{"formula": "Na4HgAs2", "sg": "R-3m", "xc": "r2SCAN+rVV10", "remark": "without LO-TO splitting", "top optical phonon [cm-1]": 235}